| Formula | Symmetry | Theory | Result |
|---|---|---|---|
| TmCoIn5 | P4/mmm | r²SCAN | average frequency weighted by the Tm partial VDOS 98 cm⁻¹; average frequency weighted by the Co partial VDOS 169 cm⁻¹; average frequency weighted by the In partial VDOS 110 cm⁻¹ |
| Ba2Cu2ZrSe5 | C2/m | r²SCAN+rVV10 | mean phonon frequency 125 cm⁻¹; Debye temperature from the first moment of the phonon density of states 240 K; largest gap in the vibrational density of states (VDOS) 0 cm⁻¹; vibrational zero-point energy 23.3 meV/atom; cV(298 K) 0.271 J/(g K) |
| Zn2OS | I-42d | r²SCAN | average frequency weighted by the Zn partial VDOS 165 cm⁻¹; average frequency weighted by the O partial VDOS 426 cm⁻¹; average frequency weighted by the S partial VDOS 286 cm⁻¹ |
| HoCr6Ge6 | Amm2 | r²SCAN | average frequency weighted by the Ho partial VDOS 107 cm⁻¹; average frequency weighted by the Cr partial VDOS 208 cm⁻¹; average frequency weighted by the Ge partial VDOS 159 cm⁻¹ |
| Gd4Zr3O12 | P1 | r²SCAN | average frequency weighted by the Gd partial VDOS 143 cm⁻¹; average frequency weighted by the Zr partial VDOS 216 cm⁻¹; average frequency weighted by the O partial VDOS 412 cm⁻¹ |
| FeB-type TiSi | Pnma | r²SCAN | mean phonon frequency 297 cm⁻¹; Debye temperature from the first moment of the phonon density of states 570 K; largest gap in the vibrational density of states (VDOS) 17 cm⁻¹; vibrational zero-point energy 55.3 meV/atom; cV(298 K) 0.549 J/(g K) |
| YCuTe2 | P3m1 | r²SCAN+rVV10 | average frequency weighted by the Y partial VDOS 131 cm⁻¹; average frequency weighted by the Cu partial VDOS 119 cm⁻¹; average frequency weighted by the Te partial VDOS 111 cm⁻¹ |
| CaZnSi2O6 clinopyroxene | - | r²SCAN | average frequency weighted by the Ca partial VDOS 212 cm⁻¹; average frequency weighted by the Zn partial VDOS 177 cm⁻¹; average frequency weighted by the Si partial VDOS 584 cm⁻¹; average frequency weighted by the O partial VDOS 502 cm⁻¹ |